Computed values

## K3InP2 (Ibam)
DFT (r2SCAN) results
unit cell volume (24 atoms): 757.0 Å³

## NaLiZnPbSe4 (Pc, No. 7)
PBEsol+D3(BJ) results
unit-cell volume (16 atoms): 420.6 Å³